With r²SCAN+U, we obtain for Ba2V(BO3)2 (C2/m) a d_NN(B–O) of 1.38 Å, a d_NN(V–O) of 2.16 Å and a d_NN(Ba–O) of 2.73 Å.
Calculations on rhombohedral Ga₄N₃P (R3m) with r²SCAN+rVV10 yield an atomic volume of 13.3 A^3/atom.
Calculations on orthorhombic La₅Pb₄ (Pnma) with r2SCAN meta-GGA yield a total spin magnetization with SOC of 0.67 μB per formula unit.
With HSE06 hybrid DFT, we obtain for cubic MoFeCoSi (F4̄3m) an atomic volume of 12.1 A^3/atom.
Calculations on a configurationally random alloy of ZrₓHf₁₋ₓCuSi₂ (x = 0.5) (P4/nmm) with r2SCAN meta-GGA yield an average first-neighbour Zr–Cu interatomic distance of 3.02 Å, an average first-neighbour Zr–Si interatomic distance of 2.78 Å, an average first-neighbour Hf–Cu interatomic distance of 3.01 Å and an average first-neighbour Hf–Si interatomic distance of 2.77 Å.
Calculations on rhombohedral Sr₂PbV₂O₈ (R3m) with r2SCAN meta-GGA yield an effective mass of electrons of 2.00 m0.
Calculations on the (100) surface of tetragonal Nb₈In (I4/mmm) (film 4.9 angstroms in thickness) with HSE06 hybrid DFT yield a vacuum work function of 3.54 eV.
With r²SCAN + spin-orbit coupling, we obtain for holes in the valence band of monoclinic Ag₃PO₄ (C2/c) (remark: The undoped crystal's own electrons and holes change the coefficient by 10 μV/K or more up to 10¹⁸ per cm³ at 600 K and up to 10¹⁹ at 900 K, and the second set's often at heavier doping and lower temperature too. Those values, of which some even have their sign reversed, hang on the gap, and on giving electrons and holes the same relaxation time. r2SCAN usually makes a gap too narrow. HSE06 gives these bands a gap of 1.76 eV) a S (600 K, doping 1e+18 cm⁻³) of 673 μV K⁻¹, a S (600 K, doping 1e+19 cm⁻³) of 510 μV K⁻¹, a S (600 K, doping 1e+20 cm⁻³) of 314 μV K⁻¹ and a S (600 K, doping 1e+21 cm⁻³) of 127 μV K⁻¹.
Calculations on Br on S's site in NbS3 (P21/c) (site 4e at 0.13 0.07 0.92) with r²SCAN+rVV10 with HSE06 band edges yield a (+/0) thermodynamic transition level above the valence band edge of 0.41 eV, a (+/0) thermodynamic transition level below the conduction band edge of 0.69 eV, a (0/−) thermodynamic transition level above the valence band edge of 0.68 eV and a (0/−) thermodynamic transition level below the conduction band edge of 0.42 eV.
With r2SCAN meta-GGA, we obtain for orthorhombic ZrScCu₄Ag₆ (Pmm2) ((1,1) superlattice) a ΔH_f of -0.04 eV per atom.
With r2SCAN meta-GGA, we obtain for monoclinic TiWO₅ (Cc) an atomic volume of 14.7 A^3/atom.
Calculations on rhombohedral Li₃In₃Rh₄F₂₄ (R3̄) with DFT (PBEsol) yield a ΔH_f of -2.08 eV per atom.
With vdW-DF3-opt2, we obtain for an O atom occupying a N lattice site in hexagonal ZnPbTi₄N₂ (P6̄m2) (25% O doping) a near-Fermi-level density of states (DOS, window half-width ≈ 0.4 eV) of 0.625 states/eV per atom.
Calculations on C10H4Cl2N2S (P-1) with r²SCAN+rVV10 shifted to the HSE06 gap yield a refractive index n (λ → ∞) of 2.17, an ε_∞ of 4.71, a real part of the complex refractive index at 589 nm of 2.70, a birefringence Δn at long wavelengths of 1.041, a 589 nm birefringence of 2.081 and a threshold energy for direct absorption of 1 per micrometer of 2.18 eV.
Calculations on monoclinic BaP₃ (P2₁/c) with r²SCAN+rVV10 yield a rate of change of the band gap with pressure of -46.6 meV/GPa, a calculated slope of E_g versus the natural logarithm of volume of 2.07 eV, a calculated hydrostatic deformation potential of the lowest direct gap (dE/d ln V) of 2.01 eV and an incompressibility K of 44.5 GPa.
With r2SCAN meta-GGA, we obtain for tetragonal LaCo₂Si₂ (P4/nmm) a number of electrons in occupied 5d states per La atom of 2.4, a DOS-weighted average of E − E_F over occupied La 5d states of -2.92 eV, a number of electrons in occupied 4f states per La atom of 0.2, a DOS-weighted average of E − E_F over occupied La 4f states of -1.76 eV, a number of electrons in occupied 3d states per Co atom of 8.0 and a DOS-weighted average of E − E_F over occupied Co 3d states of -1.76 eV.
Calculations on the (110) surface of MnP-type PdSi (film 8.7 angstroms in thickness) with DFT (PBEsol) yield a near-Fermi-level density of states (DOS, window half-width ≈ 0.2 eV) of 0.298 states/eV per atom.
With r2SCAN meta-GGA, we obtain for orthorhombic Sc₆PdPt₅ (Cmmm) a ΔH_f of -1.25 eV per atom.
Calculations on rhombohedral Cd₃BeS₂Te₂ (R3m) with PET-OMAD-S (machine-learned potential) yield a lowest zone-centre optic mode frequency (negative when imaginary) of 26.23 cm^-1, a direction-averaged lattice contribution to the thermal conductivity at 300 K of 3.437 W/(m·K), a κ_L (⊥ c, 300 K) of 4.310 W/(m·K), a lattice thermal conductivity parallel to c (300 K) of 1.691 W/(m·K) and an average lattice thermal conductivity of the isotopically pure crystal at 300 K of 3.530 W/(m·K).
With MS2, we obtain for trigonal Fe₂Pt₇ (P3̄1m) a near-Fermi-level density of states (DOS, window half-width ≈ 0.2 eV) of 0.814 states/eV per atom, a spin polarisation near the Fermi level of -21.04 % and a maximum site-projected spin moment of 3.251 Bohr magnetons.
With r2SCAN meta-GGA, we obtain for orthorhombic ErCoGe (Pnma) a resistivity × MFP, worst axis of 56.1 ×10⁻¹⁶ Ω m².
Calculations on tetragonal CaNb₂Al₄ (I4/mmm) with r2SCAN meta-GGA yield a Drude plasma energy ħΩ_p of 4.42 eV, an rms electron group velocity at E_F of 4.22 ×10⁵ m/s, a bulk resistivity × electron mean free path of 11.7 ×10⁻¹⁶ Ω m², a lowest Drude plasma frequency of 4.04 eV, a largest intraband plasma frequency of 5.11 eV and a figure of merit ρλ along the optimal transport axis of 9.02 ×10⁻¹⁶ Ω m².
Calculations on Sr3Ni2Sb4 (C2/m) with r²SCAN+rVV10 yield a Fermi-level density of states of 0.28 per eV per atom.
With r2SCAN meta-GGA, we obtain for rhombohedral La₄Zn₂Ga (R3̄m) a ΔH_f of -0.31 eV per atom.
Calculations on tetragonal TaVO₄ (I4₁md) with r²SCAN+U yield a magnitude of m_s(V) with SOC of 1.54 Bohr magnetons and a total spin magnetization with SOC of 2.00 μB per formula unit.
Calculations on Fe(110)/ilmenite-type MgTiO₃(101̄4) with r²SCAN+rVV10 with HSE06 band edges yield a Schottky barrier to the conduction band of 1.06 eV.
Calculations on monoclinic BaAs₂S₄ (P2₁/c) with the study of doping limits (r²SCAN+rVV10, against HSE06's band edges) yield an n-type doping limit below the conduction band minimum of 0.84 eV, a p-type doping limit relative to the valence band maximum of 0.26 eV and a doping limit (lesser of n-type and p-type) of 0.26 eV.
Calculations on monoclinic La₂RuGe (P2₁/m) with r2SCAN meta-GGA yield a Fermi-level density of states of 0.75 per eV per atom.
Calculations on the (11-20) surface of SrZnSi (P63/mmc) (6.4 Å film) with r2SCAN meta-GGA yield a near-Fermi-level density of states (DOS, window half-width ≈ 0.2 eV) of 0.361 states/eV per atom.
Calculations on NiCu6Zn5 (Immm) with r2SCAN meta-GGA yield a ⟨q_Bader⟩(Ni) of -0.18 e, a ⟨q_Bader⟩(Cu) of -0.12 e and a ⟨q_Bader⟩(Zn) of 0.18 e.
Calculations on thortveitite-type Mn₂As₂O₇ with the RPA on the spins' coupling (on r²SCAN+U's orbitals) (remark: too small to rank the orders) yield an E_AFM − E_FM (RPA) of -3 meV per magnetic atom.
With r2SCAN meta-GGA, we obtain for hexagonal Sn₂CGe (P6₃mc) a calculated electronic band gap of 0.00 eV.